At the r²SCAN level, Hf2ZrNiPd3As4 (space group Pm, no. 6) shows a distance to the convex hull of 20 meV atom⁻¹, a cohesive energy (E_coh) of 5.11 eV/atom, a Fermi-level density of states of 0.09 per eV per atom, an unrenormalized Sommerfeld coefficient γ_0 of 2.3 mJ/(mol K²), a ρ_calc of 9.68 g/cm^3 and a DFT+SOC formation energy of -0.846 eV/atom.
At the r²SCAN level, Mg2Au8Sn (space group Immm, no. 71) shows a distance to the convex hull of 73 meV atom⁻¹, a cohesive energy (E_coh) of 3.35 eV/atom, a Fermi-level density of states of 0.29 per eV per atom, an unrenormalized Sommerfeld coefficient γ_0 of 7.5 mJ/(mol K²), a ρ_calc of 14.31 g/cm^3 and a DFT+SOC formation energy of -0.251 eV/atom.
According to r²SCAN, TaCuGaAl (space group Pmmm, no. 47) has a distance to the convex hull of 62 meV atom⁻¹, a cohesive energy (E_coh) of 4.82 eV/atom, a Fermi-level density of states of 0.23 per eV per atom, an unrenormalized Sommerfeld coefficient γ_0 of 2.12 mJ/(mol K²), a ρ_calc of 9.72 g/cm^3 and a DFT+SOC formation energy of -0.248 eV/atom.
According to r²SCAN, CaIr2GaP (space group P4/nmm) has a distance to the convex hull of 3 meV atom⁻¹, a cohesive energy (E_coh) of 5.37 eV/atom, a Fermi-level density of states of 0.39 per eV per atom, an unrenormalized Sommerfeld coefficient γ_0 of 4.60 mJ/(mol K²), a ρ_calc of 10.42 g/cm^3 and a DFT+SOC formation energy of -0.841 eV/atom.
At the r²SCAN level, Ce3RuSn6 (space group Cmcm, no. 63) shows a distance to the convex hull of 0.0 meV atom⁻¹, a cohesive energy (E_coh) of 4.42 eV/atom, a Fermi-level density of states of 0.62 per eV per atom, an unrenormalized Sommerfeld coefficient γ_0 of 14.5 mJ/(mol K²), a ρ_calc of 7.66 g/cm^3 and a DFT+SOC formation energy of -0.644 eV/atom.
At the r²SCAN level, V6IrPt (space group Pm-3) shows a distance to the convex hull of 4 meV atom⁻¹, a cohesive energy (E_coh) of 5.63 eV/atom, a Fermi-level density of states of 0.99 per eV per atom, an unrenormalized Sommerfeld coefficient γ_0 of 18.64 mJ/(mol K²), a ρ_calc of 10.61 g/cm^3 and a DFT+SOC formation energy of -0.534 eV/atom.
According to r2SCAN+rVV10, C10H8CdN2O2S2 (space group P21/c, no. 14) has an isochoric heat capacity C_V at T = 50 K of 60 J/(mol K), an isochoric heat capacity C_V at T = 100 K of 115 J/(mol K), an isochoric heat capacity C_V at T = 200 K of 195 J/(mol K), an isochoric heat capacity C_V at T = 298 K of 265 J/(mol K), an isochoric heat capacity C_V at T = 600 K of 415 J/(mol K) and an isochoric heat capacity C_V at T = 1000 K of 508 J/(mol K).
According to PBEsol, TiNiSi4 (space group R-3m, no. 166) has an entropy at 298.15 K of 129.18 J/(mol K).
At the r2SCAN+U level, Pu7O12 (space group R-3, no. 148) shows a distance to the convex hull of 3 meV atom⁻¹, a Fermi-level density of states of 0.83 per eV per atom, an unrenormalized Sommerfeld coefficient γ_0 of 37.0 mJ/(mol K²), a ρ_calc of 10.92 g/cm^3 and a DOS(E_F) (with SOC) of 0.83 per eV per atom.
According to r²SCAN, Am2O2Br (space group C2/m, no. 12) has a distance to the convex hull of 0.0 meV atom⁻¹, a cohesive energy (E_coh) of 5.20 eV/atom, a Fermi-level density of states of 0.52 per eV per atom, an unrenormalized Sommerfeld coefficient γ_0 of 6.15 mJ/(mol K²), a ρ_calc of 9.46 g/cm^3 and a DFT+SOC formation energy of -2.896 eV/atom.
According to r²SCAN, CaLa4Y3S8 (space group R-3m, no. 166) has a distance to the convex hull of 16 meV atom⁻¹, a cohesive energy (E_coh) of 5.72 eV/atom, a Fermi-level density of states of 0.52 per eV per atom, an unrenormalized Sommerfeld coefficient γ_0 of 19.5 mJ/(mol K²) and a ρ_calc of 4.96 g/cm^3.
At the r²SCAN level, Y2CuZn2 (space group C2/m) shows a distance to the convex hull of 28 meV atom⁻¹, a cohesive energy (E_coh) of 3.36 eV/atom, a Fermi-level density of states of 0.71 per eV per atom, an unrenormalized Sommerfeld coefficient γ_0 of 8.35 mJ/(mol K²) and a ρ_calc of 6.02 g/cm^3.
According to r²SCAN, LaTiIr (space group P4/nmm) has a distance to the convex hull of 15 meV atom⁻¹, a cohesive energy (E_coh) of 5.97 eV/atom, a Fermi-level density of states of 1.26 per eV per atom, an unrenormalized Sommerfeld coefficient γ_0 of 8.88 mJ/(mol K²), a ρ_calc of 9.40 g/cm^3 and a DFT+SOC formation energy of -0.728 eV/atom.
According to PBEsol+DMFT, Ca2RuGa (space group R3m, no. 160) has an electronic specific-heat coefficient γ of 8.640 mJ/(mol K²).
According to r²SCAN, LaCoC2 (space group Amm2, no. 38) has a distance to the convex hull of 21 meV atom⁻¹, a cohesive energy (E_coh) of 6.26 eV/atom, a Fermi-level density of states of 0.30 per eV per atom, an unrenormalized Sommerfeld coefficient γ_0 of 2.88 mJ/(mol K²) and a ρ_calc of 6.77 g/cm^3.
According to r2SCAN+rVV10, Sr2Y4Sb3N2 (space group I4/mmm, no. 139) has a distance to the convex hull of 107 meV atom⁻¹, a cohesive energy (E_coh) of 5.02 eV/atom, a Fermi-level density of states of 0.25 per eV per atom, an unrenormalized Sommerfeld coefficient γ_0 of 6.5 mJ/(mol K²), a ρ_calc of 5.38 g/cm^3 and a DFT+SOC formation energy of -1.454 eV/atom.
At the r²SCAN level, Sn2P3O10 (space group P21/m) shows a distance to the convex hull of 103 meV atom⁻¹, a cohesive energy (E_coh) of 5.04 eV/atom, a Fermi-level density of states of 0.12 per eV per atom, an unrenormalized Sommerfeld coefficient γ_0 of 4.3 mJ/(mol K²), a ρ_calc of 3.80 g/cm^3 and a DFT+SOC formation energy of -2.035 eV/atom.
According to r2SCAN, harmonic, at constant volume, Cr3Mo3N5 (space group Cm, no. 8) has a harmonic heat capacity C_V at 298 K (r2SCAN) of 207 J/(mol K).
According to r²SCAN, AgGaCr4Se8 (space group F-43m) has an isochoric heat capacity C_V at T = 50 K of 94 J/(mol K), an isochoric heat capacity C_V at T = 100 K of 214 J/(mol K), an isochoric heat capacity C_V at T = 200 K of 302 J/(mol K), an isochoric heat capacity C_V at T = 298 K of 326 J/(mol K), an isochoric heat capacity C_V at T = 600 K of 343 J/(mol K) and an isochoric heat capacity C_V at T = 1000 K of 347 J/(mol K).
According to r2SCAN, quasi-harmonic to first order, at constant pressure, with the electrons' part, if any, HoBO3 (space group R-3c, no. 167) has a r2SCAN-calculated heat capacity Cp at 300 K of 82.0 J/(mol K).
At the PBEsol+DMFT level, Sc3TiO (space group Pm-3m) (remark: not the ground state) shows an electronic specific-heat coefficient γ of 32.835 mJ/(mol K²).
According to PBEsol+DMFT, TaNbVWTe8 (space group Cm, no. 8) has an electronic specific-heat coefficient γ of 37.50 mJ/(mol K²).
According to PBEsol, half-Heusler TiRhSb has a coefficient of linear expansion at 300 K averaged over the three principal axes of 7.104 ppm/K, an average Grüneisen parameter at 300 K of 1.624, an isobaric heat capacity at 300 K of 70.29 J/(mol K) and an entropy at 298.15 K of 90.57 J/(mol K).
At the r²SCAN level, V2WMoC3 (space group Cm, no. 8) shows a distance to the convex hull of 95 meV atom⁻¹, a cohesive energy (E_coh) of 6.86 eV/atom, a Fermi-level density of states of 0.50 per eV per atom, an unrenormalized Sommerfeld coefficient γ_0 of 8.26 mJ/(mol K²), a ρ_calc of 9.39 g/cm^3 and a DFT+SOC formation energy of -0.315 eV/atom.
At the r²SCAN level, Zr3Ni4Si2 (space group P-62m, no. 189) shows a distance to the convex hull of 72 meV atom⁻¹, a cohesive energy (E_coh) of 5.70 eV/atom, a Fermi-level density of states of 0.89 per eV per atom, an unrenormalized Sommerfeld coefficient γ_0 of 18.90 mJ/(mol K²) and a ρ_calc of 7.07 g/cm^3.
According to r2SCAN, quasi-harmonic to first order, at constant pressure, with the electrons' part, if any, Ca2Rh3As3 (space group Immm) has a r2SCAN-calculated heat capacity Cp at 300 K of 195.2 J/(mol K).
At the r²SCAN level, Heusler Co2TiSn shows a phonon entropy S_ph(50 K) of 6.0 J/(mol K), a phonon entropy S_ph(100 K) of 30.0 J/(mol K), a phonon entropy S_ph(200 K) of 79.2 J/(mol K), a phonon entropy S_ph(298 K) of 114.8 J/(mol K), a phonon entropy S_ph(600 K) of 181.6 J/(mol K) and a phonon entropy S_ph(1000 K) of 232.0 J/(mol K).
At the r²SCAN level, Sc4Ge2O (space group I4/mmm, no. 139) shows a bulk modulus without zero-point or thermal effects of 102 GPa, a B(0 K) of 100 GPa, a B(300 K) of 96 GPa, a heat capacity at constant pressure (T = 300 K) of 164.5 J/(mol K), a heat capacity per unit mass at 300 K of 0.482 kJ/(kg K) and an electronic heat capacity of 2.8 J/(mol K).
According to r²SCAN, CsEu2F8 (space group Cmmm, no. 65) has a distance to the convex hull of 7 meV atom⁻¹, a cohesive energy (E_coh) of 4.57 eV/atom, a Fermi-level density of states of 0.54 per eV per atom, an unrenormalized Sommerfeld coefficient γ_0 of 14.1 mJ/(mol K²) and a ρ_calc of 5.46 g/cm^3.
At the PBEsol+DMFT level, a (110) slab of Ta2WMn (space group Fm-3m, no. 225) (8.8 Å thick film) shows an electronic specific-heat coefficient γ of 19.096 mJ/(mol K²).
According to r²SCAN, Rh3AuGe4 (space group Pm) has a distance to the convex hull of 0.0 meV atom⁻¹, a cohesive energy (E_coh) of 4.83 eV/atom, a Fermi-level density of states of 0.19 per eV per atom, an unrenormalized Sommerfeld coefficient γ_0 of 3.68 mJ/(mol K²), a ρ_calc of 10.42 g/cm^3 and a DFT+SOC formation energy of -0.431 eV/atom.
In the lab, Mn3Ir (Pm-3m) shows a density of 11070 kg/m³, or 11.07 g/cm³ (L12 (AuCu3 type)). According to r²SCAN, L12 Mn3Ir (space group Pm-3m) has a 300 K volume of 14.06 Å^3/atom, a density at 300 K of 10.54 g/cm^3, a bulk modulus without zero-point or thermal effects of 140 GPa, a B(0 K) of 138 GPa, a B(300 K) of 134 GPa and a heat capacity at constant pressure (T = 300 K) of 96.0 J/(mol K).